DFT results

With r²SCAN+rVV10, we obtain for monoclinic TeSe$_{2}$ (#5) an elastic constant (C46) of -12.0 GPa. Calculations on orthorhombic Sr$_{2}$PdGe (#38) with r²SCAN yield an elastic constant (C44) of 22.2 GPa, an elastic constant (C55) of 15.4 GPa and an elastic constant (C66) of 7.4 GPa. With r²SCAN, we obtain for tetragonal La$_{2}$FeCoSi$_{2}$ (#115) an elastic constant (C11) of 138 GPa, an elastic constant (C12) of 13.1 GPa, an elastic constant (C13) of 34.9 GPa, an elastic constant (C33) of 46.9 GPa, an elastic constant (C44) of 24.4 GPa and an elastic constant (C66) of 83.2 GPa. With r²SCAN, we obtain for tetragonal TiCu$_{4}$ (#87) an elastic constant (C11) of 210 GPa, an elastic constant (C12) of 120 GPa, an elastic constant (C13) of 147 GPa, an elastic constant (C33) of 191 GPa, an elastic constant (C44) of 94.0 GPa and an elastic constant (C66) of 85.2 GPa. With r²SCAN, we obtain for monoclinic BiAlS$_{2}$ (#15) an elastic constant (C11) of 241 GPa, an elastic constant (C12) of 22.8 GPa, an elastic constant (C13) of 27.6 GPa, an elastic constant (C22) of 135 GPa, an elastic constant (C23) of 49.9 GPa and an elastic constant (C33) of 129 GPa. Calculations on orthorhombic BaSr$_{2}$ZrO$_{5}$ (#71) with r²SCAN yield an elastic constant (C11) of 239 GPa, an elastic constant (C12) of 41.1 GPa, an elastic constant (C13) of 67.5 GPa, an elastic constant (C22) of 195 GPa, an elastic constant (C23) of 57.7 GPa and an elastic constant (C33) of 225 GPa. Calculations on triclinic Mg$_{3}$Ti$_{9}$O$_{20}$ (#1) with r²SCAN+U yield an elastic constant (C45) of 2.8 GPa, an elastic constant (C46) of 0.0 GPa and an elastic constant (C56) of 0.0 GPa. Calculations on monoclinic FeAsP (#14) with r²SCAN yield an elastic constant (C11) of 287 GPa, an elastic constant (C12) of 32.4 GPa, an elastic constant (C13) of 111 GPa, an elastic constant (C22) of 422 GPa, an elastic constant (C23) of 74.0 GPa and an elastic constant (C33) of 385 GPa. Calculations on C13H19NO3 (P21) with r²SCAN+rVV10 yield an elastic constant (C44) of 10.4 GPa, an elastic constant (C55) of 10.1 GPa, an elastic constant (C66) of 8.5 GPa, an elastic constant (C15) of 4.6 GPa, an elastic constant (C25) of 1.0 GPa and an elastic constant (C35) of 6.5 GPa. Calculations on Hf2SnSb3 (P-4m2) with r²SCAN yield an elastic constant (C11) of 149 GPa, an elastic constant (C12) of 82.3 GPa, an elastic constant (C13) of 45.6 GPa, an elastic constant (C33) of 198 GPa, an elastic constant (C44) of 28.2 GPa and an elastic constant (C66) of 89.0 GPa. With r²SCAN+rVV10, we obtain for LiGaBr3 (P21/m) an elastic constant (C44) of 12.3 GPa, an elastic constant (C55) of 8.7 GPa, an elastic constant (C66) of 11.9 GPa, an elastic constant (C15) of 0.4 GPa, an elastic constant (C25) of 1.4 GPa and an elastic constant (C35) of 1.6 GPa. With r²SCAN, we obtain for tetragonal Nb$_{4}$Co$_{5}$As$_{5}$ (#82) an elastic constant (C11) of 282 GPa, an elastic constant (C12) of 111 GPa, an elastic constant (C13) of 113 GPa, an elastic constant (C33) of 291 GPa, an elastic constant (C44) of 91.6 GPa and an elastic constant (C66) of 84.9 GPa. With r²SCAN, we obtain for rhombohedral BaRh(BO$_{3}$)$_{2}$ (#148) an elastic constant (C11) of 229 GPa, an elastic constant (C12) of 81.5 GPa, an elastic constant (C13) of 87.7 GPa, an elastic constant (C33) of 113 GPa, an elastic constant (C44) of 31.2 GPa and an elastic constant (C14) of 19.5 GPa. With r²SCAN, we obtain for tetragonal RuPt$_{5}$ (#123) an elastic constant (C11) of 436 GPa, an elastic constant (C12) of 190 GPa, an elastic constant (C13) of 228 GPa, an elastic constant (C33) of 381 GPa, an elastic constant (C44) of 82.9 GPa and an elastic constant (C66) of 83.3 GPa. Calculations on Bi2NiMnO6 (R3) with r²SCAN+U yield an elastic constant (C11) of 244 GPa, an elastic constant (C12) of 129 GPa, an elastic constant (C13) of 70.5 GPa, an elastic constant (C33) of 168 GPa, an elastic constant (C44) of 66.9 GPa and an elastic constant (C14) of 6.0 GPa. Calculations on V4BC2 (Cmcm) with r²SCAN yield an elastic constant (C44) of 162 GPa, an elastic constant (C55) of 170 GPa and an elastic constant (C66) of 209 GPa.